* monoclinic Sr2Ca2Zn2P2BiSb (#8): CAM-B3LYP+SOC cell volume V (20 atoms) 547.6 Å³
* monoclinic lithium calcium neptunium oxide LiCaNpO5 (#15): DFT (r2SCAN) volume of the unit cell 444.2 Å³, number of atoms in the cell 32
* triclinic C12H14N4O6Zn (#2): rVV10 cell volume (37 atoms) 348.5 Å³
* triclinic Ag32Cu15Ge2O4(PO4)15 (#1): DFT (r2SCAN) unit cell volume (Z = 1) 1646 Å³
* monoclinic titanium boride TiB4 (#12): DFT (r2SCAN) conventional cell volume (Z = 2) 78.60 Å³, volume per atom 7.860 Å³
* NaDyTi2O6 (Pmn21): r2SCAN+U unit cell volume (Z = 2) 219.4 Å³, volume per atom 10.97 Å³
* cubic Pt (platinum) (#225): GFN1-xTB (tight binding) cell volume (4 atoms) 69.22 Å³, volume per atom 17.31 Å³
* tetragonal K2SeCl4 (#139): hybrid DFT (HSE06) cell volume V 438.2 Å³, number of formula units Z 2, volume per atom 31.30 Å³
* lanthanum hafnate pyrochlore: DFT (r2SCAN) unit-cell volume 1250 Å³, number of formula units Z 8, volume per atom 14.21 Å³
* Mg4VO5 (R-3m): hybrid DFT (HSE06) cell volume (hexagonal axes, Z = 3) 281.7 Å³
* cubic ordered Sn0.375Si0.625 (#215): hybrid DFT (HSE06) unit cell volume 201.3 Å³, number of atoms in the cell 8
* Sc8RhTi31N40 (P4/m): DFT (r2SCAN) unit cell volume 786.4 Å³, number of atoms in the cell 80
* orthorhombic intermetallic Ni3AgCuIn3 (#25): DFT (PBEsol) unit cell volume (8 atoms) 123.2 Å³, volume per atom 15.41 Å³
* AlVO4-type aluminium phosphate: DFT (r2SCAN) volume of the unit cell 367.6 Å³, number of atoms in the cell 36, volume per atom 10.21 Å³
* monoclinic lanthanum aluminum zirconium oxide LaAlZrO5 (#5): DFT (r2SCAN) conventional cell volume (160 atoms) 1838 Å³
* trigonal indium gallium scandium nitride InGaSc2N4 (#156): PET-OMAD-S (machine-learned potential) unit cell volume 110.1 Å³, number of atoms in the cell 8, volume per atom 13.76 Å³
* cubic intermetallic Sc3In (#221): revPBE cell volume (Z = 1) 95.32 Å³
* L10 NiCu (#123): PET-OMAD-S (machine-learned potential) unit-cell volume 21.51 Å³, number of atoms in the cell 2
* hexagonal scandium germanide Sc5Ge3 (#193): DFT (r2SCAN) unit-cell volume 321.9 Å³, number of atoms in the cell 16
* cubic potassium sodium arsenide KNa2As (#225): r2SCAN+rVV10 volume of the conventional unit cell 387.5 Å³, number of atoms in the cell 16
* cubic intermetallic YPtAu4 (#216): DFT (r2SCAN) cell volume V 455.4 Å³, number of atoms in the cell 24, volume per atom 18.97 Å³
* orthorhombic ordered Ba0.5Sr0.5O2 (#65): MACE-MPA-0+D3(BJ) (machine-learned potential) cell volume V (12 atoms) 190.7 Å³
* rhombohedral CaZrS3 (calcium zirconium sulfide) (#161): r2SCAN+D3 volume of the conventional unit cell (hexagonal axes, Z = 6) 694.8 Å³
* tetragonal Cs2SnI2Br4 (#139): DFT (r2SCAN) volume of the unit cell (18 atoms) 722.7 Å³